Within PBEsol, Al4Ga3InN2P6 [Cm, #8] is found to have a mixing energy relative to In2Al2NP3 and Ga2Al2NP3 in the P3m1 structure of 41.26 meV per atom.